Calculated properties

Task: estimate the r2SCAN meta-GGA result for Y2TlLiS4 (space group Cmcm, #63).
Answer: electron effective mass 0.69 electron masses

Q: What does r2SCAN meta-GGA give for Nd2Si2O7 (space group P21/c)?
A: The electron mass (along b) is 0.99 m_e, the electron mass (at 22° from the normal to the bc plane) is 5.9 m_e and the electron mass (along [10−1]) is 7.6 m_e.

Q: What does r2SCAN+rVV10 with HSE06 band edges give for WS2 on PdSe2?
A: The electron barrier from the lower sheet into the upper is -0.0574 eV.

Q: What does r2SCAN with spin–orbit coupling give for holes in potassium tetrabromopalladate(II) (space group P4/mmm, #123) (remark: The undoped crystal's own electrons and holes change the coefficient by 10 μV/K or more up to 10¹⁸ per cm³ at 900 K, and the second set's often at heavier doping and lower temperature too. Those values hang on the gap, and on giving electrons and holes the same relaxation time. r2SCAN usually makes a gap too narrow. HSE06 gives these bands a gap of 2.42 eV)?
A: The Seebeck coefficient at 300 K (doping 1e+18 per cm³) is 702 μV/K, the Seebeck coefficient at 300 K (doping 1e+19 per cm³) is 504 μV/K, the Seebeck coefficient at 300 K (doping 1e+20 per cm³) is 308 μV/K and the Seebeck coefficient at 300 K (doping 1e+21 per cm³) is 128 μV/K.

Q: What does r2SCAN meta-GGA give for InRh8 (space group I4/mmm, #139)?
A: The mean Bader basin volume (Rh) is 14.5 Å³ and the mean Bader basin volume (In) is 13.6 Å³.

Q: What does r2SCAN+rVV10 give for Sn2MgTe4 (space group C2/m, #12)?
A: The nearest neighbours (Te–Te) is 2.85 Å, the nearest neighbours (Sn–Te) is 2.86 Å and the nearest neighbours (Mg–Te) is 2.96 Å.

Q: What does r2SCAN with HSE06 band edges give for a Li interstitial defect in antifluorite magnesium germanide (at the chemical potential limit most favorable to the defect)?
A: The formation energy with Fermi level at valence band top (charge +1) is -0.10 eV and the formation energy with Fermi level at valence band top (charge 0) is 0.41 eV.

Q: What does r2SCAN meta-GGA give for NiMgGe (space group Pnma, #62)?
A: The highest phonon energy is 38 meV.

Task: estimate the SevenNet-0 (machine-learned potential) result for a two-dimensional structure of TiZrHf2Se8 (space group P2, #3) (1 ML) (remark: doubtful: it includes the strain energy of another functional's geometry).
Answer: formation energy -1.28 eV per atom

Task: estimate the r2SCAN+U result for Fe4GeO8 (space group P-6m2, #187).
Answer: gain of the lowest order found, collinear or not, over the try's own 18.8 meV per magnetic atom, gain of a non-collinear order with the crystal held 22.5 meV per magnetic atom, angle between the nearest spins that lie on no one line 120 °, gain of a non-collinear order over the lowest collinear one 18.8 meV per magnetic atom, gain of a non-coplanar order over the lowest flat or collinear one 0.0 meV per magnetic atom and lead of the lowest order, collinear or not, over parallel spins 245 meV per magnetic atom

Q: What does r2SCAN meta-GGA give for half-Heusler HfPdSn (space group F-43m) (at 300 K)?
A: The median free path (heat carriers) is 61 nm, the median speed (heat carriers) is 2.3 km/s and the median lifetime (heat carriers) is 19 ps.

Q: What does r2SCAN meta-GGA give for CoNi5 (space group Amm2)?
A: The mean Bader basin volume (Co) is 10.3 Å³ and the mean Bader basin volume (Ni) is 10.6 Å³.

Q: What does r2SCAN+rVV10 with HSE06 band edges give for LaB6(111) (Pm-3m)/TeO3(0001) (R-3c), fit 2 (remark: this method failed a lab check: a barrier's change between two metals on one substrate)?
A: The electron barrier is 0.216 eV and the hole barrier is 2.93 eV.

Task: estimate the GGA-PBEsol result for Cd4Al2Sr3 (space group C2/m, #12) (constrained to the Sr3Al2Sn4 lattice).
Answer: density of states within about 0.2 eV of the Fermi level 0.535 states/eV per atom

Q: What does r2SCAN meta-GGA give for Y4Mg3In (space group R-3m)?
A: The electron phonon coupling lambda is 0.29, the three lowest branches share of lambda is 21 %, the superconducting temperature is 0.00 K, the superconducting temperature anisotropic is 0.00 K, the Sommerfeld coefficient with phonon enhancement is 22 mJ/(K² mol of formula units) and the states of both spins at Fermi level is 0.89 per eV per atom.

Task: estimate the r2SCAN meta-GGA result for Ba8Ag2Ge (space group Cm).
Answer: states at the Fermi level 0.72 per eV per atom